First-principles data

r2SCAN run on HfTiN in P4/nmm finished: average DOS within approximately ±0.2 eV of the Fermi level = 0.479 states/eV per atom, Voigt–Reuss–Hill shear modulus = 119.8 GPa, aggregate Young's modulus Y (VRH) = 299.3 GPa, C11 = 351.1 GPa, C12 = 147.0 GPa, C13 = 131.1 GPa
r²SCANh run on W3MoS6Te2 in P-6m2 finished: calculated maximum bandgap in the neighbourhood of the Fermi energy = 0.203 eV, calculated energy separation between the highest filled and lowest empty states = 0.203 eV